Simulation summary

In$_{i}$ diffusion in zinc-blende ZnTe (q=+3) was studied in r2SCAN meta-GGA (remark: In r2SCAN a form with the displaced host atom further from the guest, or the host further rearranged, lies up to 0.9 eV below the lowest compact form; this method missed its lab check), where its migration energy E$_m$ for 3D transport equals 0.57 eV.
S$_{i}$ diffusion in α-quartz SiO$_2$ (q=-2) was studied in CCSD(T) embedded in RPA+ (remark: this method missed its lab check), where its energy barrier to migration along [0 0 1] equals 0.47 eV.
Ti migration by the interstitial mechanism in GaP (F-43m) (zinc-blende, charge +1, unpaired electrons: 3) was studied in HSE06 hybrid DFT, where its migration barrier for 3D percolation equals 1.82 eV.
Within r2SCAN meta-GGA, Mn$_{i}$ diffusion in hexagonal BN (q=+2, unpaired electrons: 5) is found to have a migration barrier in the (0 0 1) plane of 0.45 eV.
He$_{i}$ diffusion in diamond-cubic Ge (q=0) was studied in RPA+ on HSE06's orbitals, where its migration energy E$_m$ for 3D transport equals 0.62 eV.
Within r2SCAN meta-GGA, Ca$_{i}$ diffusion in ordered zinc-blende SiGe (q=+2) is found to have a migration barrier for 3D percolation of 1.54 eV.
Mg vacancy hopping in majindeite (Mg$_2$Mo$_3$O$_8$) (ion charge: 2, path: the easiest) was studied in HSE06 on a learned potential's paths, where its migration energy barrier equals 1.08 eV.
B migration by the vacancy mechanism in hP12-WB2 (P63/mmc) (path: the easiest) was studied in r2SCAN on a learned potential's paths, where its migration energy barrier equals 1.25 eV.
Zr$_{i}$ diffusion in diamond-cubic C (q=0) was studied in HSE06 hybrid DFT (remark: r2SCAN's barrier changed by +0.37 eV from the smaller supercell to the larger, so it may not be converged in the cell's size), where its migration barrier for 3D percolation equals 3.33 eV.
Within HSE06 on a learned potential's paths, Ag migration by the vacancy mechanism in BaAgScTe2Se (Cmcm) (charge: 1, path: the easiest) is found to have a migration energy barrier of 0.95 eV.
Within r2SCAN meta-GGA, Ag$_{i}$ diffusion in ordered ferroelectric HfZrO$_4$ (q=+2, unpaired electrons: 1) is found to have a migration energy (E$_m$) parallel to [1 0 0] of 1.55 eV, an upper bound on the migration barrier in the (0 1 0) plane of 1.64 eV and an upper limit on E$_{mig}$ for 3D diffusion of 2.63 eV.
O vacancy hopping in rock-salt SrO (q=+2) was studied in HSE06 hybrid DFT (remark: not checked against measurements), where its activation energy for one nearest-neighbor hop (3.65 Å) equals 1.53 eV.
Fe$_{i}$ diffusion in bulk 2H-WSe$_2$ (q=+1, unpaired electrons: 3) was studied in HSE06 hybrid DFT, where its migration barrier in the (0 0 1) plane equals 0.45 eV.
Within r2SCAN meta-GGA, B$_{i}$ diffusion in β-Ga$_2$O$_3$ (q=+3) (remark: this method missed its lab check) is found to have an energy barrier to migration along [0 1 0] of 1.19 eV.
Fe$_{i}$ diffusion in wurtzite ZnO (q=+3, unpaired electrons: 5) was studied in r2SCAN meta-GGA (remark: In r2SCAN a form with the displaced host atom further from the guest, or the host further rearranged, lies up to 0.3 eV below the lowest compact form; this method missed its lab check), where its migration barrier in the (0 0 1) plane equals 1.08 eV.
Within r2SCAN meta-GGA, Au$_{i}$ diffusion in bixbyite Y$_2$O$_3$ (q=-1) is found to have a migration barrier for 3D percolation of 1.57 eV.
Cu$_{i}$ diffusion in garnet Y$_3$Al$_5$O$_{12}$ (q=+2, unpaired electrons: 1) was studied in r2SCAN meta-GGA, where its migration energy (E$_m$) parallel to [1 $\bar{1}$ $\bar{1}$] equals 0.46 eV and its upper limit on E$_{mig}$ for 3D diffusion equals 0.66 eV.
Diffusion of the P$_{Si}$-Vac$_{Si}$ complex in 3C-SiC (q=0, unpaired electrons: 1) was studied in HSE06 hybrid DFT (remark: this method missed its lab check), where its migration energy E$_m$ for 3D transport equals 5.07 eV.
Diffusion of the Zn$_{Cd}$-Vac$_{Cd}$ complex in zinc-blende CdTe (q=-2) was studied in r2SCAN meta-GGA, where its migration barrier for 3D percolation equals 1.29 eV and its highest transition-state energy among solute hops equals 1.29 eV.
Au$_{i}$ diffusion in bulk 2H-WS$_2$ (q=+1) was studied in HSE06 hybrid DFT (remark: r2SCAN's barrier changed by -0.10 eV from the smaller supercell to the larger, so it may not be converged in the cell's size; this method missed its lab check), where its migration barrier in the (0 0 1) plane equals 0.27 eV.
Within HSE06 hybrid DFT, Ar$_{i}$ diffusion in wurtzite GaN (q=0) (remark: r2SCAN's value in the smaller cell, where this and the later corrections are taken, differs from the larger cell's by 0.24 eV; this method missed its lab check) is found to have a migration barrier in the (0 0 1) plane of 1.18 eV.
B$_{i}$ diffusion in β-Si$_3$N$_4$ (q=-1) was studied in r2SCAN meta-GGA (remark: this method missed its lab check), where its energy barrier to migration along [0 0 1] equals 0.86 eV.
Sn$_{i}$ diffusion in orthorhombic Si$_2$N$_2$O (q=+2) was studied in r2SCAN meta-GGA, where its migration energy (E$_m$) parallel to [0 0 1] equals 0.96 eV.
Mn$_{i}$ diffusion in zinc-blende ZnSe (q=+1, unpaired electrons: 4) was studied in RPA+ on HSE06's orbitals (remark: this method missed its lab check), where its migration energy E$_m$ for 3D transport equals 0.40 eV.
Within RPA+ on r2SCAN's orbitals, Br vacancy hopping in rock-salt RbBr (q=+1) is found to have an activation energy for one nearest-neighbor hop (4.90 Å) of 0.69 eV.
Hf$_{i}$ diffusion in zinc-blende InP (q=+2) was studied in HSE06 hybrid DFT, where its migration energy E$_m$ for 3D transport equals 1.39 eV.
Within RPA+ on HSE06's orbitals, Cl migration by the vacancy mechanism in MgO (rock-salt, on O's site, paired with a vacancy of O, charge +3) (remark: this method missed its lab check) is found to have a migration energy E$_m$ for 3D transport of 2.14 eV.
Sr vacancy hopping in double perovskite Sr$_2$CdTeO$_6$ (ion charge: 2, path: the easiest) was studied in r2SCAN on a learned potential's paths, where its migration energy barrier equals 2.64 eV.
Within HSE06 hybrid DFT, diffusion of the N$_{O}$-Vac$_{O}$ complex in bixbyite In$_2$O$_3$ (q=+1) is found to have a migration barrier for 3D percolation of 1.60 eV and a highest transition-state energy among solute hops of 1.48 eV.
As$_{i}$ diffusion in bixbyite Sc$_2$O$_3$ (q=+5) was studied in HSE06 hybrid DFT (remark: r2SCAN's barrier changed by -0.57 eV from the smaller supercell to the larger, so it may not be converged in the cell's size), where its migration barrier for 3D percolation equals 1.60 eV.
Diffusion of the Cl$_{O}$-Vac$_{O}$ complex in zircon-type ZrSiO$_4$ (q=+3) was studied in HSE06 hybrid DFT, where its migration barrier for 3D percolation equals 3.37 eV and its highest transition-state energy among solute hops equals 3.30 eV.
Fe$_{i}$ diffusion in corundum Al$_2$O$_3$ (q=+2) was studied in RPA+ on r2SCAN's orbitals (remark: At the highest saddle the closed shell isn't the lowest electronic state; If the spin changes on the way, to 4 unpaired electrons, the barrier in r2SCAN could be as low as 3.06 eV; If the spin changes on the way, to 4 unpaired electrons, the barrier in HSE06 could be as low as 2.54 eV; If the spin changes on the way, to 2 unpaired electrons, the barrier in r2SCAN in the smaller cell could be as low as 3.61 eV; this method missed its lab check), where its energy barrier to migration along [0 0 1] equals 4.47 eV.